When Pt7Ni2 (P-31m) (+0.8% biaxial strain in the (11-20) plane) is calculated with DFT-r2SCAN, the average DOS within approximately ±0.2 eV of the Fermi level is 0.876 states/eV per atom, the spin polarization near the Fermi level is -26.99 %, the maximum spin magnetic moment on a single atom is 1.234 μ_B, the E$_{strained}$ − E$_{unstrained}$ is 2.157 meV atom⁻¹ and the mean in-plane stress σ$_∥$ (positive = tensile) is 2.872 GPa. We ran DFT-r2SCAN on intermetallic BaIrAgGa$_2$ (P4/mmm) and found that its shear modulus μ is 29.0 GPa, its modulus of elasticity is 77.6 GPa, its Poisson's ratio σ is 0.34, its calculated density is 7.88 g/cc, its bulk modulus is 78.6 GPa and its universal anisotropy factor A$_U$ is 14.